Simulation summary

* MgRu6Si5 in Immm: r2SCAN energy above hull 0.0 meV/atom, cohesive energy 5.87 eV/atom, states at Fermi level 0.21 per eV per atom, unenhanced Sommerfeld coefficient 6.1 mJ/(mol K²), density 8.50 g/cm³
* Zr2Ni2GeSb in #122, (110) slab, film thickness 6.3 Å: PBEsol+DMFT electronic heat capacity coefficient γ 4.002 mJ/(mol K²)
* CuInSiTe4 in #82: r²SCAN+rVV10 vibrational entropy (50 K) 53.2 J/(mol K), vibrational entropy (100 K) 123.9 J/(mol K), vibrational entropy (200 K) 222.6 J/(mol K), vibrational entropy (298 K) 287.0 J/(mol K), vibrational entropy (600 K) 405.3 J/(mol K), vibrational entropy (1000 K) 494.2 J/(mol K)
* Ni20Sn3B6 in #225: r2SCAN energy above hull 11 meV/atom, cohesive energy 5.08 eV/atom, states at Fermi level 0.65 per eV per atom, unenhanced Sommerfeld coefficient 44.7 mJ/(mol K²), density 8.95 g/cm³, formation energy with spin-orbit coupling -0.251 eV/atom
* BaZnIn4 in #63: r2SCAN energy above hull 93 meV/atom, cohesive energy 2.53 eV/atom, states at Fermi level 0.38 per eV per atom, unenhanced Sommerfeld coefficient 5.34 mJ/(mol K²), density 6.78 g/cm³
* Y3CoZn2 in #123, 3 GPa: PBEsol+DMFT electronic heat capacity coefficient γ 17.988 mJ/(mol K²)
* Y2MnNi3P4 in #115: r2SCAN energy above hull 87 meV/atom, cohesive energy 4.92 eV/atom, states at Fermi level 0.32 per eV per atom, unenhanced Sommerfeld coefficient 7.6 mJ/(mol K²), density 6.03 g/cm³
* Y8IrIn3 in #186: r2SCAN energy above hull 0.0 meV/atom, cohesive energy 4.55 eV/atom, states at Fermi level 0.09 per eV per atom, unenhanced Sommerfeld coefficient 2.5 mJ/(mol K²), density 6.19 g/cm³, formation energy with spin-orbit coupling -0.609 eV/atom
* FeCoSi in #194: PBEsol+DMFT electronic heat capacity coefficient γ 72.81 mJ/(mol K²)
* TmSbTe in #129, element: Te: r²SCAN+rVV10, harmonic, at constant volume harmonic heat capacity at 298 K by r2SCAN 73.2 J/(mol K)
* TiVN in P4/nmm: PBEsol+DMFT electronic heat capacity coefficient γ 4.413 mJ/(mol K²)
* Mg2InTaO6 in #146: r2SCAN isochoric heat capacity (50 K) 21 J/(mol K), isochoric heat capacity (100 K) 66 J/(mol K), isochoric heat capacity (200 K) 146 J/(mol K), isochoric heat capacity (298 K) 188 J/(mol K), isochoric heat capacity (600 K) 231 J/(mol K), isochoric heat capacity (1000 K) 242 J/(mol K)